Simulation summary

[HSE12s] Ti2Ni (space group #140), in the Hf2Ni lattice (remark: without LO-TO splitting): highest Γ-point phonon frequency = 196 cm⁻¹
[hybrid DFT (HSE06)] GeS (space group Pnma): calculated monolayer bandgap Eg = 2.42 eV
[r2SCAN+rVV10] caesium tetrachloromercurate (Cs2HgCl4) (space group #18): highest Γ-point phonon frequency without LO–TO splitting = 267 cm⁻¹, dominant Raman peak position (120–400 cm⁻¹ window) = 243 cm⁻¹, absolute Raman efficiency of the dominant line in the 120–400 cm⁻¹ window = 180.2 10⁻⁹ per cm and steradian, area of the dominant Raman band in the 120–400 cm⁻¹ window normalised to the whole-spectrum area = 34 %, combined scattering efficiency of all Raman peaks from 120 to 400 cm⁻¹ (longitudinal optical phonons omitted) = 294.0 10⁻⁹ per cm and steradian
[DFT (r2SCAN)] SrEr2O4 (space group #62): electron density-of-states effective mass = 0.78 mₑ, effective density of states at the conduction band edge at room temperature = 1.7e+19 per cm³, energy difference between the first and second conduction bands = 0.40 eV, effective mass (holes) = 2.6 mₑ, valence band DOS mass = 2.6 mₑ, effective density of states for holes at room temperature = 1.1e+20 per cm³
[DFT (r2SCAN)] CsPbAsO4 (space group P21/m): distance between the nearest arsenic and oxygen atoms = 1.68 Å, distance between the nearest lead and oxygen atoms = 2.32 Å, distance between the nearest cesium and oxygen atoms = 3.06 Å
[DFT (PBEsol)] KPrS2 (space group #166): net spin moment = 0.50 μ_B/atom
[DFT (r2SCAN)] Sr2LaTa3O11 (space group #71) (remark: has imaginary modes; without LO-TO splitting): highest Γ-point phonon frequency = 859 cm⁻¹
[hybrid DFT (HSE06)] CaLaAsSe (space group #160): volume = 28.3 A^3/atom